Computed values

When HgLi2Se [#225] is calculated with mBEEF, the E_f is -0.74 eV atom⁻¹.